Task: estimate the r²SCAN with HSE06's shift result for melt-quenched amorphous Hf$_{0.92}$Al$_{0.08}$O$_{1.96}$ (remark: a learned potential made the glass).
Answer: computed optical band gap E$_g$ from the Tauc plot 5.505 eV and n at 633 nm 2.074

Q: What does r²SCAN with HSE06's shift give for amorphous B34Al25P25Si16 oxide (remark: a learned potential made the glass)?
A: The computed optical band gap E$_g$ from the Tauc plot is 7.524 eV and the n at 633 nm is 1.482.

Q: What does r²SCAN with HSE06's shift give for melt-quenched amorphous B$_2$O$_3$-GeO$_2$-SiO$_2$ (36.6 mol% SiO$_2$ and 22 mol% B$_2$O$_3$, balance GeO$_2$) (remark: a learned potential made the glass)?
A: The computed optical band gap E$_g$ from the Tauc plot is 5.876 eV and the n at 633 nm is 1.518.

Q: What does r²SCAN with HSE06's shift give for amorphous Hf61Ti19Si12Ta8 oxide (remark: a learned potential made the glass)?
A: The computed optical band gap E$_g$ from the Tauc plot is 4.539 eV and the n at 633 nm is 2.048.

Q: What does r²SCAN with HSE06's shift give for melt-quenched amorphous Si$_{0.53}$Ca$_{0.39}$B$_{0.08}$O$_x$N$_y$ (N/(N+O) = 0.43) (remark: a learned potential made the glass)?
A: The computed optical band gap E$_g$ from the Tauc plot is 4.857 eV and the n at 633 nm is 1.807.

Task: estimate the r²SCAN with HSE06's shift result for melt-quenched amorphous Al$_2$O$_3$-HfO$_2$-MgO (20.6 mol% HfO$_2$ and 20.6 mol% MgO, balance Al$_2$O$_3$) (remark: a learned potential made the glass).
Answer: computed optical band gap E$_g$ from the Tauc plot 5.912 eV and n at 633 nm 1.747

Q: What does r²SCAN with HSE06's shift give for melt-quenched amorphous Ge$_{40}$S$_{48}$Se$_{12}$ (remark: a learned potential made the glass; this method failed a lab check: Tauc gap, between like materials)?
A: The computed optical band gap E$_g$ from the Tauc plot is 1.61 eV.

Q: What does r²SCAN with HSE06's shift give for amorphous Ti50Nb30Ge20 oxide (remark: a learned potential made the glass)?
A: The computed optical band gap E$_g$ from the Tauc plot is 4.231 eV and the n at 633 nm is 2.168.

Q: What does r²SCAN with HSE06's shift give for melt-quenched amorphous Ge$_{11}$Si$_{23}$Te$_{66}$ (remark: a learned potential made the glass; this method failed a lab check: Tauc gap, between like materials)?
A: The computed optical band gap E$_g$ from the Tauc plot is 0.880 eV.

Q: What does r²SCAN with HSE06's shift give for amorphous Si95Zr5 oxynitride with 80% N (remark: a learned potential made the glass)?
A: The computed optical band gap E$_g$ from the Tauc plot is 3.773 eV and the n at 633 nm is 1.997.

Task: estimate the r²SCAN with HSE06's shift result for melt-quenched amorphous La$_2$O$_3$-Nb$_2$O$_5$-Ga$_2$O$_3$ (34 mol% Nb$_2$O$_5$ and 14 mol% Ga$_2$O$_3$, balance La$_2$O$_3$) (remark: a learned potential made the glass).
Answer: computed optical band gap E$_g$ from the Tauc plot 4.681 eV and n at 633 nm 2.081

Task: estimate the r²SCAN with HSE06's shift result for melt-quenched amorphous La$_2$O$_3$-doped ZrO$_2$ (22.7 mol% La$_2$O$_3$) (remark: a learned potential made the glass).
Answer: computed optical band gap E$_g$ from the Tauc plot 5.219 eV and n at 633 nm 2.101